Calculated properties

WMo4 (space group C2/m) by r2SCAN meta-GGA -> unit cell volume 157.0 Å³, number of formula units Z 2
tetragonal SrRhSi3 (space group I4mm, tetragonal) by OFR2 -> unit cell volume (Z = 2) 179.5 Å³
tetragonal ZnMoO4 (space group I41/a, tetragonal) by r2SCAN meta-GGA -> unit cell volume (Z = 4) 269.7 Å³
monoclinic AuAg (space group P21/m, monoclinic) by DFT (PBEsol) -> unit cell volume 67.23 Å³, number of atoms in the cell 4
triclinic Ag2HgBr2I2 (space group P1, triclinic) by WC -> unit cell volume (Z = 1) 230.6 Å³
orthorhombic Ni3InAs (space group Pbcm, orthorhombic) by r2SCAN meta-GGA -> unit cell volume (Z = 4) 273.6 Å³, volume per atom 13.68 Å³
rhombohedral Sn7Si5C2 (space group R3m, rhombohedral) by optPBE-vdW -> unit cell volume (hexagonal axes, 42 atoms) 1001 Å³
tetragonal PtPd2Al (space group P4/mmm, tetragonal) by r2SCAN-L -> unit cell volume (4 atoms) 59.40 Å³, volume per atom 14.85 Å³
monoclinic Nb49Ge23 (space group Pm, monoclinic) by r2SCAN meta-GGA -> unit cell volume 1239 Å³, number of formula units Z 1
L12 MnPt3 (space group Pm-3m, cubic) by r2SCAN meta-GGA -> unit cell volume (Z = 1) 59.74 Å³, volume per atom 14.94 Å³
Al2W3O12 (space group Pbcn) by DFT (PBEsol) -> unit cell volume 1058 Å³, number of atoms in the cell 68
orthorhombic La3Y2Ag3 (space group Immm, orthorhombic) by r2SCAN meta-GGA -> unit cell volume (Z = 2) 463.8 Å³, volume per atom 28.99 Å³
cubic PdIn (space group P213, cubic) by r2SCAN meta-GGA -> unit cell volume (Z = 4) 143.0 Å³, volume per atom 17.87 Å³
rhombohedral Ca3ZnV2O8 (space group R-3m, rhombohedral) by r2SCAN meta-GGA -> unit cell volume (hexagonal axes) 525.1 Å³, number of formula units Z 3
orthorhombic FeCo (space group Amm2, orthorhombic) by MACE-MPA-0 (machine-learned potential) -> unit cell volume (12 atoms) 139.4 Å³
monoclinic SrZn11Ga (space group C2/m, monoclinic) by r2SCAN meta-GGA -> unit cell volume (Z = 2) 416.5 Å³
tetragonal Hf3WO8 (space group P-4m2, tetragonal) by DFT (PBEsol) -> unit cell volume 126.6 Å³, number of atoms in the cell 12, volume per atom 10.55 Å³
hcp Zn (space group P63/mmc) by rVV10 -> unit cell volume (2 atoms) 31.88 Å³
tetragonal Ba2ScTaO6 (space group P4/mmm, tetragonal) by DFT (PBE) -> unit cell volume 143.2 Å³, number of formula units Z 1
cubic Cs2PtF6 (space group Fm-3m, cubic) by HSE06 hybrid DFT -> unit cell volume (36 atoms) 780.5 Å³
LaAu2Ge2 (space group I4/mmm) by revTPSS -> unit cell volume 204.2 Å³, number of formula units Z 2
Ir3Mg (space group Cmmm) by vdW-DF-cx -> unit cell volume (Z = 2) 115.5 Å³
Li2CaO2 (space group P-3m1) by HSE06 hybrid DFT -> unit cell volume (Z = 1) 52.00 Å³, volume per atom 10.40 Å³
hexagonal SiSn (space group P-6m2, hexagonal) by B3PW91 -> unit cell volume 108.6 Å³, number of formula units Z 2
monoclinic B6N5Sb (space group Cm, monoclinic) by GFN1-xTB (tight binding) -> unit cell volume (24 atoms) 275.7 Å³
orthorhombic Mo2AsP (space group Pmc21, orthorhombic) by optB88-vdW -> unit cell volume 127.9 Å³, number of formula units Z 2
Mg4TaRh5 (space group P4/mmm) by r2SCAN meta-GGA -> unit cell volume 151.3 Å³, number of formula units Z 1
orthorhombic Nb2IrPt2Sn3 (space group Imm2, orthorhombic) by r2SCAN meta-GGA -> unit cell volume (Z = 2) 359.7 Å³
tetragonal BaFeSi4O10 (space group P4/ncc, tetragonal) by revTPSS -> unit cell volume (Z = 4) 934.4 Å³, volume per atom 14.60 Å³
cubic TaAlCu4 (space group F-43m, cubic) by EAM (force field) -> unit cell volume 325.6 Å³, number of atoms in the cell 24
NbZr2CN2 (space group Immm) by DFT (PBEsol) -> unit cell volume (Z = 2) 140.0 Å³
simple cubic Ge by DFT (PBE) -> unit cell volume (1 atom) 19.87 Å³